* Pb2Bi2AsPO10 (P1): r2SCAN+rVV10 conventional cell volume (Z = 1) 242.3 Å³
* orthorhombic Ga2NiNa (Cmcm, no. 63): r2SCAN+rVV10 conventional cell volume (16 atoms) 284.0 Å³
* ZnSO4 (I-4): PBEsol conventional cell volume (12 atoms) 180.0 Å³
* tetragonal NiLaY2 (P4mm, no. 99): r2SCAN+rVV10 conventional cell volume (Z = 1) 109.5 Å³
* rhombohedral TlLiO (R-3m, no. 166): r2SCAN conventional cell volume (hexagonal axes, Z = 6) 283.9 Å³
* CaNbBi2O8 (Cmmm): PBEsol conventional cell volume 331.6 Å³, number of formula units Z 2
* tetragonal ZnPb4S5 (I4, no. 79): HSE06 conventional cell volume 499.8 Å³, number of formula units Z 2
* CoGa2S4 (I-4): MACE-MPA-0 (machine-learned potential) conventional cell volume (14 atoms) 290.4 Å³
* Ce2PdZnO6 (R-3): r2SCAN conventional cell volume (hexagonal axes, Z = 3) 377.9 Å³, volume per atom 12.60 Å³
* tetragonal Mn2SrB2O6 (I-42m, no. 121): PBE+U conventional cell volume 615.6 Å³, number of atoms in the cell 44
* orthorhombic Ga3PdSr2 (Pmm2, no. 25): PBEsol (remark: doubtful: it relaxed to a cell whose proportions differ from the given one's by over 8%) conventional cell volume 144.3 Å³, number of formula units Z 1
* AgAu4Zn8 (Pmm2): r2SCAN conventional cell volume (Z = 1) 205.5 Å³
* monoclinic Bi3SbTe6 (Pm, no. 6): PET-OMat-S+D3(BJ) (machine-learned potential) conventional cell volume 333.7 Å³, number of formula units Z 1
* triclinic Sc4S4Se (P-1, no. 2): MACE-MPA-0 (machine-learned potential) conventional cell volume 183.2 Å³, number of formula units Z 1
* A-type Ce2O3: MACE-MPA-0 (machine-learned potential) conventional cell volume (Z = 1) 76.23 Å³, volume per atom 15.25 Å³
* trigonal La9C48O8 (P-3m1, no. 164): r2SCAN+rVV10 conventional cell volume 784.6 Å³, number of formula units Z 1
* Sr2Mg2HfScPd4 (C222): HISS+SOC conventional cell volume 464.6 Å³, number of formula units Z 2
* orthorhombic CaTlCl3 (Cmcm, no. 63): r2SCAN conventional cell volume 568.2 Å³, number of formula units Z 4
* hexagonal PtRhTi (P63/mmc, no. 194): HSE06 conventional cell volume (6 atoms) 87.54 Å³
* tetragonal Al5Ni2Ti (I4/mmm, no. 139): EAM (force field) (remark: doubtful: it relaxed to a cell whose proportions differ from the given one's by over 8%) conventional cell volume (16 atoms) 249.3 Å³
* Pt4Pb7Sb (R3): PET-MAD-S 1.6 (machine-learned potential) conventional cell volume (hexagonal axes) 919.3 Å³, number of formula units Z 3
* rhombohedral AuLiH2 (R-3m, no. 166): WC conventional cell volume (hexagonal axes, 12 atoms) 123.7 Å³, volume per atom 10.31 Å³
* tetragonal HfSrSb2Te2 (P4mm, no. 99): PBE conventional cell volume 174.9 Å³, number of formula units Z 1
* SnPTe3 (P21/m): PET-MAD-S 1.6 (machine-learned potential) conventional cell volume (10 atoms) 309.8 Å³